Calculated properties

RbPaO3 (Pm-3m) was studied in r2SCAN, harmonic, where its r²SCAN maximum phonon frequency ω_max equals 801 cm-1, its lowest cell-doubling phonon frequency (r2SCAN, negative if imaginary) equals 74 cm-1, its upper-to-lower edge frequency ratio of the lowest phonon band gap (r2SCAN, 1 if no gap) equals 1.72 and its r2SCAN phonon frequency for octahedral tilting (imaginary values given as negative) equals 109 cm-1.